[r2SCAN meta-GGA] rhombohedral intermetallic Mg2Cu9In (space group No. 166): field gradient Vzz (Mg) = 0.23 ×10²¹ V/m², field gradient's asymmetry (Mg) = 0.00, quadrupole coupling size (Mg) = 1.10 MHz, highest NQR line (Mg) = 0.330 MHz, field gradient Vzz (In) = 9.47 ×10²¹ V/m², field gradient's asymmetry (In) = 0.00
[r2SCAN meta-GGA] LiAgCl2 (space group I-42d): field gradient Vzz (Cl) = -3.35 ×10²¹ V/m², field gradient's asymmetry (Cl) = 0.39, quadrupole coupling size (Cl) = 6.62 MHz, highest NQR line (Cl) = 3.39 MHz
[r2SCAN meta-GGA] orthorhombic intermetallic La2Pt3Zn (space group No. 69): field gradient Vzz (Zn) = 10.7 ×10²¹ V/m², field gradient's asymmetry (Zn) = 0.31, quadrupole coupling size (Zn) = 31.7 MHz, highest NQR line (Zn) = 9.33 MHz
[r2SCAN meta-GGA] cubic intermetallic MgCu4Au (space group No. 216): field gradient Vzz (Mg) = 0.00 ×10²¹ V/m², field gradient Vzz (Cu) = -5.06 ×10²¹ V/m², field gradient's asymmetry (Cu) = 0.00, quadrupole coupling size (Cu) = 26.9 MHz, highest NQR line (Cu) = 13.5 MHz, field gradient Vzz (Au) = 0.00 ×10²¹ V/m²
[r2SCAN meta-GGA] monoclinic intermetallic Y2RhGa (space group No. 11): field gradient Vzz (Rh) = 9.31 ×10²¹ V/m², field gradient's asymmetry (Rh) = 0.61, field gradient Vzz (Ga) = 6.62 ×10²¹ V/m², field gradient's asymmetry (Ga) = 0.15, quadrupole coupling size (Ga) = 27.4 MHz, highest NQR line (Ga) = 13.7 MHz
[r2SCAN meta-GGA] orthorhombic intermetallic CaAl3 (space group No. 59): field gradient Vzz (Ca) = -0.64 ×10²¹ V/m², field gradient's asymmetry (Ca) = 0.95, quadrupole coupling size (Ca) = 0.631 MHz, highest NQR line (Ca) = 0.122 MHz
[r2SCAN meta-GGA] monoclinic intermetallic Ba8RhIn2 (space group No. 12): field gradient Vzz (Rh) = -4.58 ×10²¹ V/m², field gradient's asymmetry (Rh) = 0.13, field gradient Vzz (In) = 8.58 ×10²¹ V/m², field gradient's asymmetry (In) = 0.26, quadrupole coupling size (In) = 160 MHz, highest NQR line (In) = 26.5 MHz
[r2SCAN meta-GGA] LiYPb2 (space group P4/mmm): field gradient Vzz (Li) = 0.00 ×10²¹ V/m², field gradient Vzz (Y) = -1.91 ×10²¹ V/m², field gradient's asymmetry (Y) = 0.00, field gradient Vzz (Pb) = -47.0 ×10²¹ V/m², field gradient's asymmetry (Pb) = 0.92
[r2SCAN meta-GGA] monoclinic nickel phosphide (NiP4) (space group No. 14): field gradient Vzz (Ni) = -3.15 ×10²¹ V/m², field gradient's asymmetry (Ni) = 0.22, quadrupole coupling size (Ni) = 12.3 MHz, highest NQR line (Ni) = 6.21 MHz
[r2SCAN meta-GGA] Cu2SiS3 (space group Imm2): field gradient Vzz (Cu) = 1.81 ×10²¹ V/m², field gradient's asymmetry (Cu) = 0.40, quadrupole coupling size (Cu) = 9.62 MHz, highest NQR line (Cu) = 4.94 MHz, field gradient Vzz (Si) = -3.96 ×10²¹ V/m², field gradient's asymmetry (Si) = 0.36
[r2SCAN meta-GGA] orthorhombic tungsten ruthenium boride (W2RuB2) (space group No. 71): field gradient Vzz (B) = -0.42 ×10²¹ V/m², field gradient's asymmetry (B) = 0.18, quadrupole coupling size (B) = 0.411 MHz, highest NQR line (B) = 0.207 MHz
[r2SCAN meta-GGA] tetragonal intermetallic La2AgGa (space group No. 123): field gradient Vzz (La) = -3.89 ×10²¹ V/m², field gradient's asymmetry (La) = 0.00, quadrupole coupling size (La) = 19.4 MHz, highest NQR line (La) = 4.15 MHz, field gradient Vzz (Ag) = 1.06 ×10²¹ V/m², field gradient's asymmetry (Ag) = 0.00